DFT results

Rb2ZnSnTe4 (I-42m)
functional: PBEsol
volume of the conventional unit cell: 543.8 Å³
number of formula units Z: 2

Li₄PbSb₂ (R-3m)
functional: SCAN+rVV10
remark: doubtful: the cell isn't fully relaxed
cell volume (hexagonal axes, 21 atoms): 464.2 Å³
volume per atom: 22.10 Å³

U₄BN₄ (Cmcm)
functional: r2SCAN
unit cell volume: 498.2 Å³
number of formula units Z: 4
volume per atom: 13.84 Å³

KSbTe2 (Fd-3m)
functional: r2SCAN+rVV10
unit cell volume (64 atoms): 2227 Å³

La₅InSe₄ (I4/m)
functional: PBEsol
unit cell volume (Z = 2): 571.4 Å³

Cd₄Te₃S (P-43m)
functional: PET-OMat-S (machine-learned potential)
unit cell volume: 268.8 Å³
number of atoms in the cell: 8

CaPbZr₂O₆ (Pmm2)
functional: PBE
volume of the unit cell: 147.5 Å³
number of formula units Z: 1
volume per atom: 14.75 Å³

Cu₃Si (Pmm2)
functional: r2SCAN
volume of the unit cell: 46.76 Å³
number of formula units Z: 1

Sc2Te (P63mc)
functional: r2SCAN+D3(BJ)-ATM
unit cell volume: 155.9 Å³
number of atoms in the cell: 6

1T-SiTe₂ (P-3m1)
functional: LDA
volume of the conventional unit cell: 78.26 Å³
number of formula units Z: 1

Sc₃AlN₄ (C2/m)
functional: r2SCAN
volume of the conventional unit cell (16 atoms): 170.3 Å³

Ba₂BN₂H₃ (P3m1)
functional: r2SCAN
unit cell volume (Z = 1): 150.5 Å³

Mo₃SnTe₈ (P-6m2)
functional: r2SCAN+rVV10
cell volume: 324.2 Å³
number of atoms in the cell: 12

Au4Cr (I4/m)
functional: r2SCAN
remark: not the ground state
unit-cell volume (Z = 2): 171.2 Å³

YAl₃O₆ (R3)
functional: r2SCAN
cell volume (hexagonal axes): 287.5 Å³
number of atoms in the cell: 30

MoPt (Pmma)
functional: PBEsol
unit cell volume: 59.50 Å³
number of atoms in the cell: 4

Ca₂CdO₃ (Fddd)
functional: r2SCAN
volume of the conventional unit cell: 1293 Å³
number of formula units Z: 16
volume per atom: 13.47 Å³

Rh₄Pd (Immm)
functional: HSEsol
remark: doubtful: a missing or small moment may come from starting with too little spin, or none
cell volume V: 134.0 Å³
number of atoms in the cell: 10

La₂ScAlO₆ (P4/mmm)
functional: PBE
unit cell volume: 123.3 Å³
number of atoms in the cell: 10
volume per atom: 12.33 Å³

GaAl3N4 (P-43m)
functional: PBEsol
volume of the unit cell: 85.56 Å³
number of formula units Z: 1
volume per atom: 10.70 Å³

HfTi2PdNi3As4 (Pm)
functional: HSE06
unit cell volume (Z = 1): 169.6 Å³

K5OCl (C2/c)
functional: r2SCAN+rVV10
volume of the unit cell: 1079 Å³
number of atoms in the cell: 28

CaLa₂Ag₄Zn₂Al₅ (Immm)
functional: r2SCAN
unit cell volume (28 atoms): 579.3 Å³

La₄AlCl₃ (Pm-3m)
functional: r2SCAN+rVV10
unit cell volume (Z = 1): 213.7 Å³
volume per atom: 26.71 Å³